Simulation summary

Within r2SCAN with hybrid band edges, the GaN–Zn0.8Hf0.2O1.2 interface (remark: a learned potential made the glass) is found to have a hole barrier of 0.855 eV.
a crystalline Au3W gate electrode on Al2O3 was studied in r2SCAN with HSE06 band edges (remark: a learned potential made the glass; doubtful), where its hole barrier equals 3.826 eV.
crystalline HfNbN2 on amorphous Al2O3 was studied in r2SCAN with HSE06 band edges (remark: a learned potential made the glass; doubtful), where its hole barrier equals 3.314 eV.
a largely disordered CaNb gate electrode on HfSiO4, with 7 O/nm² at the interface was studied in r2SCAN with HSE06 band edges (remark: a learned potential made the glass; doubtful), where its hole barrier equals 5.142 eV.
Within r2SCAN+rVV10 with HSE06 band edges, the RuO2(100) [P4_2/mnm]/Bi2Sn2O7(110) [Fd-3m] contact (remark: this method failed a lab check: a barrier's change between two metals on one substrate) is found to have a hole barrier of 2.14 eV.
Within r2SCAN with hybrid band edges, the 4H-SiC–Ba2Nb2O7 interface (remark: a learned potential made the glass) is found to have a hole barrier of 3.04 eV.
the GaN(0001)–La2O3 interface was studied in r2SCAN with dielectric-dependent hybrid r2SCAN band edges (remark: a learned potential made the glass; this method failed its lab check), where its hole barrier equals 0.21 eV and its photoemission threshold equals 5.17 eV. In the lab, the interface of GaN with La2O3 shows a valence band offset of 1.9 eV (GaN's edge is the higher, MBE film, XPS).
a largely disordered Al3Ni gate electrode on ZrO2, with 7 O/nm² at the interface was studied in r2SCAN with HSE06 band edges (remark: a learned potential made the glass; doubtful), where its hole barrier equals 4.363 eV.
the Y(0001)/PbI2 monolayer junction was studied in r2SCAN+rVV10 with HSE06 band edges (remark: the sheet didn't stay whole; this method failed a lab check: a barrier's change between two contacts, against spectra), where its hole barrier equals 0.983 eV.
Within r2SCAN with HSE06 band edges, a crystalline MoNb gate electrode on ZrO2, with 4.5 O/nm² at the interface (remark: a learned potential made the glass; doubtful) is found to have a hole barrier of 3.854 eV.
Within r2SCAN with HSE06 band edges, crystalline Mo3TaN4 on amorphous HfSiO4 with 7 O/nm² between them (remark: a learned potential made the glass; doubtful) is found to have a hole barrier of 3.018 eV.
Within r2SCAN with HSE06 band edges, NbTi on amorphous Al2O3 (remark: a learned potential made the glass; doubtful) is found to have a hole barrier of 4.511 eV.
the GaN–Hf0.6Ga0.4O1.8 interface was studied in r2SCAN with hybrid band edges (remark: a learned potential made the glass), where its hole barrier equals 1.135 eV.
the 4H-SiC–Zr0.9Sc0.1O1.95 interface was studied in r2SCAN with hybrid band edges (remark: a learned potential made the glass), where its hole barrier equals 2.124 eV.
a crystalline Mo3YC4 gate electrode on ZrO2, with 4.5 O/nm² at the interface was studied in r2SCAN with HSE06 band edges (remark: a learned potential made the glass; doubtful), where its hole barrier equals 3.855 eV.
Within r2SCAN with HSE06 band edges, Mo on AlGaAs2(110) (remark: this method failed a lab check: a barrier's change between two contacts on one III–V crystal; this method failed a lab check: a barrier's change between two nitrides or other such compounds on Si or Ge) is found to have a hole barrier of 1.08 eV.
a W3Si gate electrode on HfO2 was studied in r2SCAN with HSE06 band edges (remark: a learned potential made the glass; doubtful), where its hole barrier equals 3.835 eV.
the Ti5Si3(10-10) [P6_3/mcm]/Bi4Ge3O12(110) [I-43d] contact was studied in r2SCAN+rVV10 with HSE06 band edges (remark: this method failed a lab check: a barrier's change between two metals on one substrate), where its hole barrier equals 3.06 eV.
Within r2SCAN with HSE06 band edges, a largely disordered Y3Zn gate electrode on Al2O3, with 2 O/nm² at the interface (remark: a learned potential made the glass; doubtful) is found to have a hole barrier of 5.066 eV.
a Mn gate electrode on Al2O3 was studied in r2SCAN with HSE06 band edges (remark: a learned potential made the glass; doubtful), where its hole barrier equals 4.133 eV.
Within r2SCAN+rVV10 with HSE06 band edges, monolayer PbI2 on Ta2Se (remark: this method failed a lab check: a barrier's change between two contacts, against spectra) is found to have a hole barrier of 2.929 eV.
a CaHf gate electrode on ZrO2 was studied in r2SCAN with HSE06 band edges (remark: a learned potential made the glass; doubtful), where its hole barrier equals 4.38 eV.
the 4H-SiC–Sr0.8Al0.2O0.8N0.2 interface was studied in r2SCAN with hybrid band edges (remark: a learned potential made the glass), where its hole barrier equals 0.049 eV.
Within r2SCAN+rVV10 with HSE06 band edges, the TiSe2/PbI2 monolayer junction (remark: this method failed a lab check: a barrier's change between two contacts, against spectra) is found to have a hole barrier of 1.364 eV.
Within r2SCAN with hybrid band edges, the 4H-SiC–Tb0.9B0.1O1.5 interface (remark: a learned potential made the glass; 4f levels left out) is found to have a hole barrier of 2.704 eV.
Within r2SCAN with hybrid band edges, the GaN–Hf2Lu2O7 interface (remark: a learned potential made the glass) is found to have a hole barrier of 1.087 eV.